Calculated properties

Ti3MoCo2 (space group Fmm2) was studied in SevenNet-0 (machine-learned potential), where its cell volume V equals 347.3 Å³, its number of formula units Z equals 4 and its volume per atom equals 14.47 Å³. Ni$_3$Sn$_2$Pb (space group R32, no. 155) was studied in N12, where its cell volume V (hexagonal axes, Z = 6) equals 619.1 Å³. Within r2SCAN+rVV10, InSb$_2$O$_6$ (space group P4$_2$/mnm, no. 136) is found to have a cell volume V (18 atoms) of 226.3 Å³ and a volume per atom of 12.57 Å³. Mn$_3$Ni$_4$As$_3$ (space group I$\bar{4}$m2, no. 119) was studied in DFT (r2SCAN), where its cell volume V (Z = 2) equals 275.6 Å³ and its volume per atom equals 13.78 Å³. TaPd$_3$ (space group R$\bar{3}$m, no. 166) was studied in DFT-PBEsol, where its cell volume V (hexagonal axes) equals 180.2 Å³ and its number of formula units Z equals 3. Within revTPSS, Cu3Au-type MgPt$_3$ is found to have a cell volume V (4 atoms) of 59.80 Å³. CrTiCN (space group P4mm, no. 99) was studied in DFT (r2SCAN) (remark: doubtful), where its cell volume V (8 atoms) equals 75.26 Å³. Li$_{10}$Be$_2$O$_7$ (space group P$\bar{1}$, no. 2) was studied in DFT-PBE, where its cell volume V equals 158.7 Å³ and its number of atoms in the cell equals 19. Within r2SCAN+D4, 1T-SiTe$_2$ is found to have a cell volume V (3 atoms) of 84.30 Å³. Sc2Se3 (space group Pnma) was studied in DFT (r2SCAN), where its cell volume V (20 atoms) equals 426.4 Å³. Within DFT (r2SCAN), Hf$_2$MoN (space group Immm, no. 71) is found to have a cell volume V of 128.8 Å³ and a number of atoms in the cell of 8. BaPt$_2$Al$_2$ (space group I4/mmm, no. 139) was studied in SevenNet-l3i5 (machine-learned potential), where its cell volume V (10 atoms) equals 220.3 Å³. Nb$_3$Se (space group Pm$\bar{3}$n, no. 223) was studied in DFT (r2SCAN), where its cell volume V equals 136.0 Å³, its number of atoms in the cell equals 8 and its volume per atom equals 17.01 Å³. Cd$_4$HgSSe$_4$ (space group R3m, no. 160) was studied in MACE-MPA-0 (machine-learned potential), where its cell volume V (hexagonal axes) equals 888.4 Å³, its number of atoms in the cell equals 30 and its volume per atom equals 29.61 Å³. TeAsI (space group P3m1, no. 156) was studied in rev-vdW-DF2, where its cell volume V equals 95.28 Å³ and its number of formula units Z equals 1. Within DFT (r2SCAN), Y$_4$Ni$_3$Cu (space group Pmm2, no. 25) is found to have a cell volume V of 163.0 Å³, a number of formula units Z of 1 and a volume per atom of 20.37 Å³. V$_{11}$Mn$_8$Al$_5$ (space group Cmmm, no. 65) was studied in DFT (r2SCAN), where its cell volume V equals 661.9 Å³ and its number of formula units Z equals 2. SrAgPt2Sn (space group I-4m2) was studied in DFT (LDA), where its cell volume V (10 atoms) equals 212.2 Å³. InAl2P3 (space group I-4m2) was studied in GFN1-xTB (tight binding), where its cell volume V equals 277.0 Å³ and its number of formula units Z equals 2. Within PET-OMat-S+D3(BJ) (machine-learned potential), Mg$_2$PBr (space group R3m, no. 160) is found to have a cell volume V (hexagonal axes) of 317.2 Å³ and a number of formula units Z of 3. Within DFT (LDA), WHfS4 (space group P-6m2) is found to have a cell volume V of 111.2 Å³ and a number of formula units Z of 1. Within DFT (r2SCAN), SmMnSi$_2$ (space group Cmcm, no. 63) is found to have a cell volume V of 287.2 Å³ and a number of formula units Z of 4. Ra2Sc2O5 (space group Ima2) was studied in DFT (r2SCAN), where its cell volume V equals 610.2 Å³ and its number of formula units Z equals 4. BaSc$_2$Si$_2$O$_8$ (space group P$\bar{3}$, no. 147) was studied in DFT-PBEsol, where its cell volume V (13 atoms) equals 213.7 Å³.